{"compound": "MgAl2SiN4", "space_group": "Pmn21", "method": "r2SCAN", "heat of formation [eV atom⁻¹]": -1.50}
{"compound": "La-Zr-Co compound LaZrCo", "space_group": "P4/nmm", "method": "r2SCAN", "reflectivity at 450 nm [%]": 58, "reflectivity at 550 nm [%]": 51, "reflectivity at 633 nm [%]": 56, "reflectivity at 650 nm [%]": 56}
{"compound": "Ba3In2SnBi6", "space_group": "P-3m1", "method": "r2SCAN+rVV10", "Bi 6p PDOS at E_F (states/eV/Bi atom)": 0.39}
{"compound": "Sr-La-Sn compound SrLa2Sn2", "space_group": "P4/mbm", "method": "r2SCAN", "heat of formation [eV atom⁻¹]": -0.77}
{"compound": "cesium iron fluoride CsFeF4", "space_group": "P4/nmm", "method": "r2SCAN+U", "crystal density [g/cm3]": 4.40}
{"compound": "Sc4CBi2", "space_group": "I4/mmm", "method": "r2SCAN", "ω_p [eV]": 2.51, "rms electron group velocity at E_F [×10⁵ m/s]": 2.69, "ρ_0λ product [×10⁻¹⁶ Ω m²]": 23.1, "minimum plasma frequency [eV]": 1.90, "maximum Drude plasma frequency [eV]": 2.76, "resistivity scaling figure of merit ρλ for the best axis [×10⁻¹⁶ Ω m²]": 19.6}
{"compound": "lanthanum cobalt iridium germanide La2CoIr3Ge4", "space_group": "P-4m2", "method": "r2SCAN", "computed E_g [eV]": 0.00}
{"compound": "hafnium tantalum telluride HfTa2Te6", "space_group": "C2/m", "method": "r2SCAN+rVV10", "magnetization [T]": 0.029, "spin polarization P at the Fermi energy [%]": -2}
{"compound": "CoAsP", "space_group": "P21/c", "method": "r2SCAN", "C46 [GPa]": -31.9}
{"compound": "MnTiF6", "space_group": "Fm-3m", "expt.": "MnTiF6 (VF3 type, R-3c): density = 3.09 g/cm³ (powder, X-ray density)", "method": "HSE06", "a-axis length [Å]": 7.954, "crystal density [g/cm3]": 2.862, "average nearest-neighbor distance ⟨d_NN⟩ [Å]": 1.896, "shortest interatomic distance [Å]": 1.865}
{"compound": "C14H10Br2CuN4", "space_group": "P21/c", "method": "r2SCAN+rVV10", "net spin moment [μ_B/atom]": 0.00}
{"compound": "Ir-Co compound Ir5Co3", "space_group": "P4/mmm", "method": "PBEsol+SOC", "net spin moment [μ_B/atom]": 0.45}
{"compound": "strontium bismuth oxide Sr2Bi2O5", "space_group": "P21/m", "system": "vacancy on the Bi sublattice, 2e site at (0.62, 0.25, 0.04), most favorable growth conditions for the defect", "method": "r2SCAN with HSE06 band edges", "formation energy in the -3 charge state with the Fermi level at the valence band maximum [eV]": 9.88}
{"compound": "red lead (Pb3O4)", "method": "r2SCAN", "∂E_g/∂p [meV/GPa]": 11.5, "computed volume deformation potential of the band gap a_V [eV]": -0.53, "computed direct-gap volume deformation potential a_V [eV]": -0.81, "modulus of hydrostatic compression [GPa]": 46.2}
{"compound": "Sr-Ni-Rh-In compound Sr2NiRhIn4", "space_group": "Amm2", "method": "r2SCAN", "average partial charge on strontium by Bader partitioning [e]": 1.33, "average partial charge on nickel by Bader partitioning [e]": -0.76, "average partial charge on rhodium by Bader partitioning [e]": -1.16, "average partial charge on indium by Bader partitioning [e]": -0.19}
{"compound": "zinc cadmium oxide ZnCd3O4", "space_group": "P-43m", "method": "r2SCAN", "directionally averaged lattice thermal conductivity κ_L at room temperature [W m⁻¹ K⁻¹]": 9.857, "κ_l,avg (300 K, no isotope scattering) [W m⁻¹ K⁻¹]": 10.17}
{"compound": "LiH2PO4", "space_group": "Pna21", "system": "holes", "method": "r2SCAN + spin-orbit coupling", "remark": "The holes are so heavy that they may hop rather than move in bands, which the calculation assumes", "maximum power factor per unit relaxation time (PF/τ) at room temperature [×10¹⁰ W/(m K² s)]": 18, "maximum power factor per unit relaxation time (PF/τ) at 600 K [×10¹⁰ W/(m K² s)]": 24, "maximum power factor per unit relaxation time (PF/τ) at 900 K [×10¹⁰ W/(m K² s)]": 24}
{"compound": "α-Al2O3", "space_group": "R-3c", "system": "C on Al's site next to Cl on O's site", "method": "PBE0", "remark": "C_Al–Cl_O(-2) can rearrange into a lower defect; C_Al–Cl_O(-2) has rearranged away from the named sites; C_Al–Cl_O can rearrange into a lower defect; the host may rearrange around C_Al(-3)", "E_b for C_Al[3−] + Cl_O[+] ⇌ (C_Al–Cl_O)[2−] (energy cost of separating the pair) [eV]": 3.30}
{"compound": "calcium ruthenium oxide Ca15RuO16", "space_group": "Im-3m", "method": "r2SCAN", "crystal density [g/cm3]": 3.71, "energy relative to competing phases [meV/atom]": 48, "atomization energy per atom [eV atom⁻¹]": 5.62}
{"compound": "lithium lanthanum antimonide LiLaSb2", "space_group": "P4/nmm", "method": "r2SCAN+rVV10", "Sb 5p orbital occupancy per atom": 3.8, "E_F-referenced center of mass of the occupied Sb 5p partial DOS [eV]": -1.87}
{"compound": "Rb5AgO2S", "space_group": "P4/mmm", "method": "r2SCAN+rVV10 shifted to the HSE06 gap", "RI (long-wavelength limit)": 1.77, "high-frequency dielectric constant ε_∞": 3.12, "refractive index at 589 nm": 1.84, "birefringence Δn at long wavelengths": 0.067, "Δn at 589 nm": 0.088, "direct-transition absorption onset at α = 1 × 10⁴ cm⁻¹ [eV]": 3.15}
{"compound": "thallium uranium selenide Tl3USe3", "space_group": "P21/m", "method": "r2SCAN+rVV10", "electronic DOS at the Fermi energy [per eV per atom]": 0.24}
{"compound": "CdSiN2", "space_group": "Pna21", "system": "(100) surface", "method": "r2SCAN", "surface ionisation energy [eV]": 5.21}
{"compound": "Ge3O4", "space_group": "P42/mbc", "system": "vacancy on the O sublattice, on the 8g position, fractional coordinates 0.33, 0.83, 0.25", "method": "DD-RSH-CAM", "remark": "further charges may be stable", "(−/2−) level relative to the valence band maximum [eV]": 2.69, "(−/2−) level's depth below the conduction band minimum [eV]": 1.18}
{"compound": "rubidium lanthanum lead fluoride RbLaPbF6", "space_group": "P3", "method": "SevenNet-0 (machine-learned potential)", "incompressibility [GPa]": 49}
{"compound": "cobalt(II) antimonate", "space_group": "P-31m", "method": "r2SCAN+U", "average on-site IFC (Co) [N/m]": 111, "average on-site IFC (Sb) [N/m]": 601, "average on-site IFC (O) [N/m]": 243}
{"compound": "calcium rhodium boride CaRh4B", "space_group": "P6/mmm", "method": "r2SCAN", "interband imaginary permittivity ε″ at 3 eV": 12, "interband imaginary permittivity ε″ at 5 eV": 5.4}
{"compound": "C14 ScMn2", "space_group": "P63/mmc", "method": "optB88-vdW", "remark": "in its own antiferromagnetic order", "net spin moment [μ_B/atom]": 0.00}
{"compound": "MnMoN2", "space_group": "P63/mmc", "method": "r2SCAN", "electric field gradient V_zz at Mn [×10²¹ V/m²]": -1.13, "EFG asymmetry parameter η at the Mn site": 0.07, "magnitude of the Mn quadrupole coupling constant [MHz]": 9.05, "frequency of the uppermost Mn NQR line [MHz]": 2.71, "electric field gradient V_zz at Mo [×10²¹ V/m²]": -2.79, "EFG asymmetry parameter η at the Mo site": 0.10}
{"compound": "La-Au-Ag compound LaAu10Ag2", "space_group": "P-1", "system": "Cd substituting for Au (site 5 of 6), site fraction 1/20", "method": "PBEsol", "density of states N(E) averaged over approximately E_F ± 0.4 eV [states/eV per atom]": 0.324}
{"compound": "Ta-Ru-Al compound TaRu2Al", "space_group": "I-4m2", "method": "MACE-MPA-0 (machine-learned potential)", "lowest zone-center optical phonon frequency (negative if imaginary) [cm-1]": 91.53}
{"compound": "La4Ni3O10", "space_group": "I4/mmm", "method": "r2SCAN+U", "% change in a per 1% change in cell volume": 0.34, "percentage change in lattice constant c for a volume change of 1%": 0.33}